First-principles data

Formula, Symmetry, Case, Functional, Remark, Result
ordered ZnS0.4Se0.2Te0.4, R3m, +1.5% [1-100] uniaxial strain, PBEsol, -, lowest optical phonon at the zone centre (negative if imaginary) 32.75 cm⁻¹
PtSrAs2, Cmcm, -, r2SCAN, -, absorption of a small sphere in water (400 to 700 nm) 22 μm²/μm³; absorption of a small sphere in water (700 to 1350 nm) 7.1 μm²/μm³
GaIn4Ag3Ba2, P-4m2, -, r2SCAN, -, colour CIELAB (L*) 81; colour CIELAB (a*) 4; colour CIELAB (b*) 10; colour CIELAB (C*) 11
HgCu2Br2I2, P1, -, HSE06, -, formation energy -0.53 eV per atom
strontium orthostannate, Cmce, at a pressure of 2.5 GPa, rigid-ion Morse (force field), doubtful, lowest optical phonon at the zone centre (negative if imaginary) -79.31 cm⁻¹
Ag2ZnSiS2Se2, Fmm2, on the lattice of Ag2CdSiS2Se2, PET-OMAD-S (machine-learned potential), -, lowest optical phonon at the zone centre (negative if imaginary) 43.20 cm⁻¹
V3TaTe8, P-6m2, -, r²SCAN+rVV10, -, states at Fermi level with spin-orbit coupling 0.42 per eV per atom
CoSn(SO4)2, P-1, -, r²SCAN+U, -, nearest neighbours (S–O) 1.46 Å; nearest neighbours (Co–O) 2.02 Å; nearest neighbours (Sn–O) 2.55 Å